First-principles data

Compound; Symmetry; Functional; Result
Rb2AgSrCl5; Cmc21; r²SCAN+rVV10; "mean Bader charge (Rb) 0.86 e; mean Bader charge (Ag) 0.55 e; mean Bader charge (Sr) 1.62 e; mean Bader charge (Cl) -0.78 e"
Ba₂PdRuO₆; I4/m; r²SCAN; "mean Bader charge (Ba) 1.61 e; mean Bader charge (Pd) 1.05 e; mean Bader charge (Ru) 2.15 e; mean Bader charge (O) -1.07 e"
Hf₂Te₃; P1̄; r²SCAN+rVV10; "mean Bader charge (Hf) 1.57 e; mean Bader charge (Te) -1.05 e"
Rb₂AgVTe₄; Fddd; r²SCAN+rVV10; "mean Bader charge (Rb) 0.80 e; mean Bader charge (Ag) 0.06 e; mean Bader charge (V) 1.16 e; mean Bader charge (Te) -0.71 e"
3R-Ta₂CS₂; R3̄m; r²SCAN+rVV10; "mean Bader charge (Ta) 1.94 e; mean Bader charge (C) -2.05 e; mean Bader charge (S) -0.92 e"
C₄H₈Cl₂NpO₃; C2/c; r²SCAN+rVV10; "mean Bader charge (Np) 2.77 e; mean Bader charge (H) 0.05 e; mean Bader charge (C) 0.20 e; mean Bader charge (O) -0.92 e; mean Bader charge (Cl) -0.61 e"
LaYPd₄; Cmcm; r²SCAN; "mean Bader charge (La) 1.48 e; mean Bader charge (Y) 1.68 e; mean Bader charge (Pd) -0.79 e"
CaAu₂SnGe; P4/nmm; r²SCAN; "mean Bader charge (Ca) 1.48 e; mean Bader charge (Au) -0.94 e; mean Bader charge (Sn) 0.29 e; mean Bader charge (Ge) 0.10 e"
Tl6MoBr12; P-1; r²SCAN+rVV10; "mean Bader charge (Tl) 0.76 e; mean Bader charge (Mo) 1.60 e; mean Bader charge (Br) -0.51 e"
Rh₄GeAs₃; Pm; r²SCAN; "mean Bader charge (Rh) -0.18 e; mean Bader charge (Ge) 0.45 e; mean Bader charge (As) 0.09 e"
PdAuSn₄; P2₁/c; r²SCAN; "mean Bader charge (Pd) -0.76 e; mean Bader charge (Au) -0.90 e; mean Bader charge (Sn) 0.41 e"
HfZr₂AuN; P4/mmm; r²SCAN; "mean Bader charge (Hf) 1.49 e; mean Bader charge (Zr) 1.51 e; mean Bader charge (Au) -2.41 e; mean Bader charge (N) -2.11 e"
Sc₆FeP₂; Pmc2₁; r²SCAN; "mean Bader charge (Sc) 1.28 e; mean Bader charge (Fe) -3.22 e; mean Bader charge (P) -2.23 e"
SrPd₂P₃; P2₁/c; r²SCAN; "mean Bader charge (Sr) 1.53 e; mean Bader charge (Pd) -0.23 e; mean Bader charge (P) -0.36 e"
C₁₄H₁₆O₂Pd; C222₁; r²SCAN+rVV10; "mean Bader charge (Pd) 0.45 e; mean Bader charge (H) 0.06 e; mean Bader charge (C) 0.07 e; mean Bader charge (O) -1.23 e"
Na₄MnSbO₆; P1; r²SCAN+U; "mean Bader charge (Na) 0.86 e; mean Bader charge (Mn) 1.79 e; mean Bader charge (Sb) 2.94 e; mean Bader charge (O) -1.36 e"